Simulation summary

rhombohedral AlGePo in R-3m, #166 by r²SCAN+D4 -> sliding energy barrier 1.17 meV Å⁻², barrier height for layer gliding (at the higher-barrier gap where there are two) 1.17 meV Å⁻²
tetradymite-type Bi2TeSe2 by optB86b-vdW -> sliding energy barrier 4.42 meV Å⁻², barrier height for layer gliding (at the higher-barrier gap where there are two) 4.42 meV Å⁻²
chalcostibite-type copper antimony diselenide by r²SCAN+D4 -> sliding energy barrier 24.56 meV Å⁻², barrier height for layer gliding (at the higher-barrier gap where there are two) 24.56 meV Å⁻²
orthorhombic CrTeBr in Pmmn, #59 by r²SCAN+rVV10 -> sliding energy barrier 6.23 meV Å⁻²
trigonal AlSiTe3 in P-31m, #162 by r²SCAN+rVV10 -> sliding energy barrier 1.58 meV Å⁻², barrier height for layer gliding (at the higher-barrier gap where there are two) 1.58 meV Å⁻²